Computed values

formula; space group; functional; energy above the ground-state hull [meV per atom]; cohesive energy per atom [eV per atom]; DOS at the Fermi level [per eV per atom]; bare linear specific-heat coefficient γb [mJ/(mol K²)]; mass density [g cm⁻³]; formation energy per atom including spin-orbit coupling [eV per atom]
rhombohedral Y8NTe4S3; R-3m; DFT (r2SCAN); 75; 5.30; 0.26; 9.9; 5.73; -1.819